{"formula": "GaB2NSb2", "sg": "P3m1", "xc": "r²SCAN", "volume of the unit cell (Z = 1) [Å³]": 97.41}
{"formula": "InYN₂", "sg": "P3m1, no. 156", "xc": "MACE-MPA-0 (machine-learned potential)", "cell volume [Å³]": 69.07, "number of atoms in the cell": 4, "volume per atom [Å³]": 17.27}